formula  space group  system  theory  remark  result
Ni9IrPt2  P4/mmm  -  r2SCAN meta-GGA  -  saturation magnetisation μ_0M_s 0.76 T; P(E_F) -71 %
rhombohedral SrLu2HfO6  R-3  ε_biax = -1% in the (0001) plane  PET-OMat-S (machine-learned potential)  -  volume 14.9 Å3/atom
ZrNbP  Pnma  -  r2SCAN meta-GGA  -  plasma frequency along the a axis 3.4 eV; ħω_p,b 3.0 eV; ħω_p,c 3.4 eV
trigonal potassium lithium sulphate  -  p-type conduction  r²SCAN + SOC  -  maximum PF/τ at 300 K 17 ×10¹⁰ W/(m K² s); maximum PF/τ at 900 K 19 ×10¹⁰ W/(m K² s)
CaPb2Hf3O9  Cmmm  at 3 GPa  DSH  doubtful: the k-points may have missed a band edge, or a crossing of bands  calculated bandgap energy 4.98 eV
HfFe5P3  P21/m  -  r2SCAN meta-GGA  -  product of resistivity and electron mean free path along the least favourable axis 36.4 ×10⁻¹⁶ Ω m²; degree of transport spin polarisation -8 %
tetragonal Cd2SiO4 (cadmium orthosilicate)  I-42d  with the lattice vectors of Zn2SiO4  MACE-MPA-0 (machine-learned potential)  -  lowest q = 0 optical phonon frequency ν_opt (minus sign if imaginary) 44.62 cm⁻¹
hexagonal La2Cu2GeSn  P-6m2  -  r2SCAN meta-GGA  -  volume 23.7 Å3/atom
tetragonal LaAg4Zn8  I4/mmm  -  r2SCAN meta-GGA  -  N(E_F) 0.49 per eV per atom
ScCoB2  Pnma  -  r2SCAN meta-GGA  -  Co quadrupolar coupling constant C_Q (absolute value) 46.6 MHz; position of the highest-frequency peak in the cobalt NQR spectrum 9.78 MHz; electric field gradient V_zz at B -0.62 ×10²¹ V/m²; EFG asymmetry (B) 0.45; B quadrupolar coupling constant C_Q (absolute value) 0.610 MHz; position of the highest-frequency peak in the boron NQR spectrum 0.315 MHz
monoclinic LiLu2RuO6  P21/c  -2.4% [010] uniaxial strain, lateral dimensions fixed  r2SCAN meta-GGA  -  lowest q = 0 optical phonon frequency ν_opt (minus sign if imaginary) 60.38 cm⁻¹
monoclinic BaFePoO6  C2  -  r²SCAN+U  -  net spin moment 0.44 μB per atom
trigonal Cs2CeCl6 (dicesium cerium hexachloride)  P-3m1  free carriers (electrons)  HSE06 + SOC  The electrons are so heavy that they may hop rather than move in bands, which the calculation assumes  Seebeck coefficient at 300 K and a carrier concentration of 1e+18 cm⁻³ -865 uV/K; Seebeck coefficient at 300 K and a carrier concentration of 1e+19 cm⁻³ -666 uV/K; Seebeck coefficient at 300 K and a carrier concentration of 1e+20 cm⁻³ -468 uV/K; Seebeck coefficient at 300 K and a carrier concentration of 1e+21 cm⁻³ -266 uV/K
Zn2GeSiP4  I-4  -  r2SCAN meta-GGA  -  wavenumber shift per unit pressure of the highest-lying mode 7.0 cm-1/GPa; Grüneisen parameter of the highest-frequency mode 1.31; lowest Grüneisen parameter among modes from 50 cm-1 upward -0.5; bulk modulus B 89 GPa
orthorhombic SrMg2WN4  Pmn21  p-type conduction  r²SCAN + SOC  -  Seebeck coefficient at 600 K and a carrier concentration of 1e+18 cm⁻³ 785 uV/K; Seebeck coefficient at 600 K and a carrier concentration of 1e+19 cm⁻³ 587 uV/K; Seebeck coefficient at 600 K and a carrier concentration of 1e+20 cm⁻³ 390 uV/K; Seebeck coefficient at 600 K and a carrier concentration of 1e+21 cm⁻³ 201 uV/K
hexagonal GdPtAs  P63/mmc  -  r2SCAN meta-GGA  -  average Bader volume per Gd atom 16.8 Å^3; average Bader volume per Pt atom 23.8 Å^3; average Bader volume per As atom 21.2 Å^3